Computed values

orthorhombic PaPo$_{4}$Tl$_{3}$ (Cmmm) by r²SCAN+rVV10 => cell volume 605.0 Å³, number of formula units Z 2
tetragonal LuNi$_{8}$Pd$_{10}$ScTi$_{4}$ (P4/mmm) by r2SCAN => cell volume (24 atoms) 330.5 Å³
cubic BaCoH$_{6}$Na (F-43m) by PET-OMat-S (machine-learned potential) => cell volume (36 atoms) 445.8 Å³
cubic BaF2 (Fm-3m) by HSE06 => cell volume (12 atoms) 239.2 Å³
TlPbF3 (P4/nmm) by r²SCAN+rVV10 => cell volume V 188.6 Å³, number of atoms in the cell 10
orthorhombic O$_{4}$Tl$_{3}$V (Imm2) by r²SCAN+rVV10 => unit cell volume 301.8 Å³, number of formula units Z 2
monoclinic S$_{3}$SbSc (P2$_{1}$/m) by PET-OMat-S+D3(BJ) (machine-learned potential) => volume of the conventional unit cell 225.4 Å³, number of atoms in the cell 10
epsilon-NNb (P6$_{3}$/mmc) by r2SCAN => unit-cell volume (8 atoms) 85.68 Å³
Cs2TlGaO4 (I-4) by r2SCAN => unit cell volume 317.6 Å³, number of atoms in the cell 16
TiWNi2Zn2 (P-3m1) by PBEsol => unit cell volume 76.82 Å³, number of atoms in the cell 6
monoclinic CuTe$_{6}$Zr$_{3}$ (P2$_{1}$/m) by PBEsol => conventional cell volume (Z = 2) 543.6 Å³
rhombohedral HgSe$_{2}$Zn (R3m) by Stillinger-Weber (force field) => unit cell volume (hexagonal axes) 303.3 Å³, number of formula units Z 3, volume per atom 25.27 Å³
tetragonal Cu$_{2}$F$_{8}$LaRb (I422) by r²SCAN+U => unit-cell volume 372.0 Å³, number of atoms in the cell 24
orthorhombic Ca$_{3}$Ga$_{5}$ (Cmcm) by r2SCAN => unit-cell volume 708.5 Å³, number of formula units Z 4
Ag7In (Fmmm) by PBEsol => unit-cell volume 549.9 Å³, number of atoms in the cell 32
Rb2MnBr4 (I4/mmm) by PET-OMat-S (machine-learned potential) (remark: not the ground state) => unit cell volume 502.6 Å³, number of formula units Z 2, volume per atom 35.90 Å³
orthorhombic O$_{3}$PbSi (Pmmn) by r²SCAN+rVV10 => unit cell volume 137.9 Å³, number of atoms in the cell 10
B2 BePd (Pm-3m) by PBE => unit cell volume 22.64 Å³, number of formula units Z 1, volume per atom 11.32 Å³
tetragonal Ba$_{3}$O$_{8}$Pb$_{5}$ (I4mm) by SevenNet-l3i5 (machine-learned potential) => unit cell volume 689.0 Å³, number of atoms in the cell 32
orthorhombic BaFe$_{2}$Se$_{3}$ (Pnma) by RPBE => unit-cell volume (Z = 4) 653.5 Å³, volume per atom 27.23 Å³
V2MoO5 (P2/c) by r²SCAN+U => volume of the conventional unit cell (32 atoms) 349.8 Å³
hexagonal AgAs$_{2}$Ba$_{2}$Ni (P-6m2) by r2SCAN => cell volume V 156.6 Å³, number of formula units Z 1
211 MAX phase AlCNb$_{2}$ by r²SCAN+rVV10 => cell volume V (Z = 2) 115.8 Å³
T′-CuLa$_{2}$O$_{4}$ (I4/mmm) by r²SCAN+U => conventional cell volume (14 atoms) 201.5 Å³, volume per atom 14.39 Å³
monoclinic Pb$_{3}$Se$_{4}$ (C2/m) by PET-OMAD-S (machine-learned potential) => cell volume 413.9 Å³, number of atoms in the cell 14
monoclinic GaK$_{3}$S$_{3}$ (P2$_{1}$/c) by r²SCAN+rVV10 => unit-cell volume (Z = 4) 758.0 Å³
orthorhombic CdCu$_{2}$SSe$_{3}$Si (Pmn2$_{1}$) by r²SCAN+rVV10 => unit cell volume 340.2 Å³, number of atoms in the cell 16
monoclinic Cd$_{2}$Ga$_{2}$GeO$_{8}$Zn (Cm) by SevenNet-0 (machine-learned potential) => volume of the conventional unit cell (28 atoms) 341.3 Å³
trigonal Cd$_{2}$S$_{3}$TeZn$_{2}$ (P3m1) by MS0 => volume of the unit cell (8 atoms) 197.2 Å³
orthorhombic Ge$_{4}$Ni$_{4}$Ti$_{3}$ (Immm) by r2SCAN => unit-cell volume 301.4 Å³, number of atoms in the cell 22
tetragonal Cu$_{6}$NbTe$_{8}$V (P-4m2) by MACE-MPA-0 (machine-learned potential) => cell volume (Z = 1) 432.5 Å³
orthorhombic GeHfO$_{8}$Ta$_{2}$ (Pmm2) by r²SCAN+rVV10 => conventional cell volume 137.4 Å³, number of atoms in the cell 12, volume per atom 11.45 Å³